TiRh5Ga4 [P4/mmm]
functional: DFT-r2SCAN
energy above hull: 55 meV/atom
cohesive energy: 5.09 eV/atom
states at Fermi level: 0.38 per eV per atom
unenhanced Sommerfeld coefficient: 8.9 mJ/(mol K²)
density: 10.14 g/cm³

Sr2MnCu3As4 [P-4m2, tetragonal]
functional: DFT-r2SCAN
energy above hull: 9 meV/atom
cohesive energy: 3.68 eV/atom
states at Fermi level: 0.14 per eV per atom
unenhanced Sommerfeld coefficient: 3.4 mJ/(mol K²)
density: 6.24 g/cm³

Zr6FeRh5 [Cmmm, orthorhombic]
functional: DFT-r2SCAN
energy above hull: 65 meV/atom
cohesive energy: 6.19 eV/atom
states at Fermi level: 0.78 per eV per atom
unenhanced Sommerfeld coefficient: 22.1 mJ/(mol K²)
density: 8.83 g/cm³

BaMgAl [Pnma]
functional: DFT-r2SCAN
energy above hull: 65 meV/atom
cohesive energy: 2.59 eV/atom
states at Fermi level: 0.99 per eV per atom
unenhanced Sommerfeld coefficient: 7.02 mJ/(mol K²)
density: 3.34 g/cm³

Cu5Sn4 with 3/15 of the Cu sublattice occupied by Pt
functional: DFT-r2SCAN
volume change on forming from the elements: -6.58 %
heat of formation: -0.182 eV/atom
energy above competing phases: 0.016 eV/atom

CaYbH2Cl2 [P4mm, tetragonal]
functional: DFT-r2SCAN
isochoric heat capacity (50 K): 32.4 J/(mol K)
isochoric heat capacity (100 K): 68.4 J/(mol K)
isochoric heat capacity (200 K): 92.4 J/(mol K)
isochoric heat capacity (298 K): 105.6 J/(mol K)
isochoric heat capacity (600 K): 131.4 J/(mol K)
isochoric heat capacity (1000 K): 142.2 J/(mol K)

MgAlBO4 [Pnma, orthorhombic]
functional: DFT-r2SCAN
isochoric heat capacity (50 K): 2.8 J/(mol K)
isochoric heat capacity (100 K): 21.0 J/(mol K)
isochoric heat capacity (200 K): 69.3 J/(mol K)
isochoric heat capacity (298 K): 103.6 J/(mol K)
isochoric heat capacity (600 K): 149.1 J/(mol K)
isochoric heat capacity (1000 K): 164.5 J/(mol K)

SrSnSe2 [R-3m, rhombohedral]
functional: DFT (LDA)
lowest optical phonon at the zone centre (negative if imaginary): 63.17 cm⁻¹
mean linear thermal expansion coefficient at 300 K: 16.30 10⁻⁶/K
mean Grüneisen parameter at 300 K: 1.802
heat capacity at constant pressure at 300 K: 100.00 J/(mol K)
entropy at 298.15 K: 175.08 J/(mol K)

BaP [C2/m, monoclinic]
functional: PET-OMAD-S (machine-learned potential)
lowest optical phonon at the zone centre (negative if imaginary): 75.51 cm⁻¹
mean linear thermal expansion coefficient at 300 K: 18.21 10⁻⁶/K
mean Grüneisen parameter at 300 K: 1.477
heat capacity at constant pressure at 300 K: 48.40 J/(mol K)
entropy at 298.15 K: 77.82 J/(mol K)

Nd3FeO6 [Cmc2_1, orthorhombic]
functional: r2SCAN+U
vibrational entropy (50 K): 16 J/(mol K)
vibrational entropy (100 K): 59 J/(mol K)
vibrational entropy (200 K): 148 J/(mol K)
vibrational entropy (298 K): 223 J/(mol K)
vibrational entropy (600 K): 378 J/(mol K)
vibrational entropy (1000 K): 501 J/(mol K)

TaRu3 [P6_3/mmc, hexagonal]
functional: PBEsol+DMFT
electronic heat capacity coefficient γ: 14.216 mJ/(mol K²)

Ca3Pt2P4 [C2/m, monoclinic]
functional: DFT-r2SCAN
energy above hull: 41 meV/atom
cohesive energy: 4.63 eV/atom
states at Fermi level: 0.34 per eV per atom
unenhanced Sommerfeld coefficient: 7.20 mJ/(mol K²)
density: 6.03 g/cm³
formation energy with spin-orbit coupling: -1.153 eV/atom

ordered Mo0.5W0.5RhCo2 [Amm2, orthorhombic]
functional: PBEsol+DMFT
electronic heat capacity coefficient γ: 15.428 mJ/(mol K²)

BaAsF [Cmcm, orthorhombic]
functional: r2SCAN+rVV10
energy above hull: 0.0 meV/atom
cohesive energy: 4.68 eV/atom
states at Fermi level: 0.18 per eV per atom
unenhanced Sommerfeld coefficient: 1.26 mJ/(mol K²)
density: 5.42 g/cm³

VB3 [R-3m]
functional: PBEsol+DMFT
electronic heat capacity coefficient γ: 1.460 mJ/(mol K²)

amorphous W65Si35
functional: DFT-r2SCAN
remark: a learned potential made the glass
states at Fermi level: 0.52 per eV per atom
bare Sommerfeld coefficient: 1.4 ×10⁻⁴ k_B/K per atom

Co2Si [Fm-3m], on the lattice of Ir2Si
functional: PBEsol+DMFT
electronic heat capacity coefficient γ: 27.204 mJ/(mol K²)

LaScMgIn [F-43m, cubic]
functional: DFT-r2SCAN
energy above hull: 69 meV/atom
cohesive energy: 3.37 eV/atom
states at Fermi level: 0.76 per eV per atom
unenhanced Sommerfeld coefficient: 7.16 mJ/(mol K²)
density: 5.03 g/cm³

AuAl2 co-doped with Pt (3 of 7 Au sites) and Sb (4 of 14 Al sites)
functional: DFT-r2SCAN
remark: it fails the test of stability
volume change on forming from the elements: 3.82 %
heat of formation: -0.4945 eV/atom
energy above competing phases: 0.0929 eV/atom

MgZnSi [F-43m, cubic]
functional: DFT-r2SCAN
energy above hull: 80 meV/atom
cohesive energy: 2.67 eV/atom
states at Fermi level: 0.09 per eV per atom
unenhanced Sommerfeld coefficient: 0.63 mJ/(mol K²)
density: 3.51 g/cm³

La3PtIn [P2_1/m, monoclinic]
functional: DFT-r2SCAN
energy above hull: 100 meV/atom
cohesive energy: 4.70 eV/atom
states at Fermi level: 1.04 per eV per atom
unenhanced Sommerfeld coefficient: 12.25 mJ/(mol K²)
density: 7.83 g/cm³
formation energy with spin-orbit coupling: -0.723 eV/atom

LaTh3N4 [Cmmm, orthorhombic], element: Th
functional: PBEsol, harmonic, at constant volume
harmonic heat capacity at 298 K by PBEsol: 178.4 J/(mol K)

MgCuAu2 [Fm-3m, cubic]
functional: DFT-r2SCAN
energy above hull: 23 meV/atom
cohesive energy: 3.45 eV/atom
states at Fermi level: 0.27 per eV per atom
unenhanced Sommerfeld coefficient: 2.56 mJ/(mol K²)
density: 12.65 g/cm³
formation energy with spin-orbit coupling: -0.340 eV/atom

ZrAsS [Immm, orthorhombic]
functional: DFT-r2SCAN
energy above hull: 0.0 meV/atom
cohesive energy: 5.25 eV/atom
states at Fermi level: 0.20 per eV per atom
unenhanced Sommerfeld coefficient: 1.38 mJ/(mol K²)
density: 5.67 g/cm³